First-principles data

| Crystal | Symmetry | Case | Method | Remark | Result | measured |
|---|---|---|---|---|---|---|
| S₅TeV₂Zr | No. 156 | - | r2SCAN+rVV10 | - | net moment 0.22 μB per atom | - |
| Al₇Cu₂Mg₃ | No. 166 | - | r2SCAN | - | unscreened plasma energy of free electrons 6.16 eV; least unscreened plasma energy over polarisations 3.90 eV; lowest plasmon 14.62 eV; plasmonic quality −ε1/ε2 at 633 nm 0.86; sunlight absorbed by an opaque piece 21 %; daylight through a 10 nm film 11 % | - |
| MgZr2Ru5B2 | P4/mbm | - | r2SCAN | - | computed band gap 0.00 eV | - |
| Co4Ni4Rh | I4/mmm | - | r2SCAN | - | interband ε2 (3 eV) 15; interband ε2 (5 eV) 4.8 | - |
| AlAuS₂ | No. 49 | - | MACE-MPA-0+D3(BJ) (machine-learned potential) | - | shear modulus (Hill average) 19.41 GPa; Young's modulus (Hill average) 49.65 GPa; energy relative to the R-3m structure 65.13 meV/atom; Poisson's ratio (Hill average) 0.279 | - |
| chalcopyrite copper gallium telluride | No. 122 | +1% strain along [110], no Poisson relaxation | PET-OMat-S (machine-learned potential) | - | energy relative to the unstrained cell 0.797 meV/atom; uniaxial stress, positive in tension 0.862 GPa | - |
| Zr10Ir3Pt3 | P-62m | - | r2SCAN | - | Poisson ratio 0.38; density 11 g/cm³; hydrostatic bulk modulus 165 GPa | - |
| AgAlSe₂(110)/MgGeAs₂(110) | - | - | r2SCAN+rVV10 | not checked against measurements | valence offset (film less substrate) -0.59 eV; conduction offset (film less substrate) -0.04 eV | - |
| CaIn₆Pd₆ | No. 71 | - | r2SCAN | - | interband ε2 (0.5 eV) 99; interband ε2 (0.75 eV) 43; interband ε2 (1 eV) 30; interband ε2 (1.25 eV) 24; interband ε2 (1.5 eV) 20; interband ε2 (2 eV) 17 | - |
| CsIO₆Pt | No. 149 | - | r2SCAN + spin-orbit coupling | - | valence spin splitting 130 meV; conduction spin splitting 160 meV | - |
| TlI-type tin monosulfide | - | (001) plane strained biaxially by +3% | HSE12s | - | computed band gap 0.66 eV | unstrained SnS (herzenbergite, Pnma): band gap 1.1 eV (indirect) |
| CaIn₂Ni(010) slab | No. 63 | Ca termination above 2 In | r2SCAN | - | work function 2.76 eV | - |